Crystal; Functional; Remark; Unrelaxed work of separation [J/m²]; Spacing [Å]; Work function of the contact [eV]; Change of vacuum level on adding the sheet [eV]
single-layer PdS2 in contact with W(110); r²SCAN+rVV10; the sheet didn't stay whole; 4.314; 1.99; 4.956; 0.399
single-layer antimonene in contact with Pd(100); r²SCAN+rVV10; -; 2.213; 2.132; 5.155; -0.615
single-layer MoTe2 in contact with Ta(110); r²SCAN+rVV10; -; 1.578; 2.601; 4.941; -0.638
single-layer WSi2N4 in contact with Ti3C2Cl2; r²SCAN+rVV10; -; 0.292; 3.262; 4.749; -0.018
single-layer ZrSe2 in contact with TiN(110); r²SCAN+rVV10; -; 1.55; 2.50; 3.07; 1.91
monolayer WS2 on IrO2(110); r²SCAN+rVV10; -; 0.577; 2.148; 6.014; -0.663
single-layer MoSSe (Se side down) in contact with Mg(0001); r²SCAN+rVV10; -; 0.504; 2.80; 3.85; 1.09
single-layer ZrS2 in contact with NbN(100); r²SCAN+rVV10; -; 1.788; 2.555; 3.198; 2.004
single-layer GeS in contact with Ag(100); r²SCAN+rVV10; -; 0.897; 2.539; 4.306; -0.218
monolayer InSe on TiS2; r²SCAN+rVV10; -; 0.235; 3.35; 5.99; -0.208
single-layer SnSe2 in contact with Ru(0001); r²SCAN+rVV10; the sheet didn't stay whole; 5.51; 1.89; 5.11; 0.223
single-layer phosphorene in contact with TiS2; r²SCAN+rVV10; -; 0.323; 3.25; 5.89; -0.649